CN2Ta2V [Ama2, No. 40] / HSE / conventional cell volume: 259.0 Å³ / number of atoms in the cell: 24
AuCu3In4 [P2/m, No. 10] / PET-OMAD-S (machine-learned potential) / conventional cell volume (8 atoms): 154.2 Å³
Pa2Br8F [Immm] / r²SCAN+rVV10 / conventional cell volume: 830.1 Å³ / number of atoms in the cell: 22
D03 triiron aluminide / r²SCAN / conventional cell volume (16 atoms): 193.6 Å³ / volume per atom: 12.10 Å³
SrGeBr4 [P2/m] / r²SCAN+rVV10 / conventional cell volume: 196.6 Å³ / number of atoms in the cell: 6 / volume per atom: 32.77 Å³
GeSSi [P-1, No. 2] / r²SCAN+rVV10 / conventional cell volume (Z = 26): 1739 Å³ / volume per atom: 22.30 Å³
Pb2SSn2Te3 [C2/m, No. 12] / r²SCAN / conventional cell volume: 503.3 Å³ / number of formula units Z: 2
GaLa5Te4 [I4/m, No. 87] / r²SCAN+rVV10 / conventional cell volume (Z = 2): 668.4 Å³ / volume per atom: 33.42 Å³
Ge2SeSnTe2 [P1, No. 1] / DFT-LDA / conventional cell volume: 315.6 Å³ / number of atoms in the cell: 12
TaNb5N6 [P-6] / r²SCAN / conventional cell volume (Z = 1): 137.4 Å³ / volume per atom: 11.45 Å³
tetragonal tin monoxide / optB86b-vdW / conventional cell volume (Z = 2): 70.67 Å³ / volume per atom: 17.67 Å³
Pt15Sc16VO56 [R-3m] / r²SCAN / conventional cell volume (hexagonal axes, 264 atoms): 2867 Å³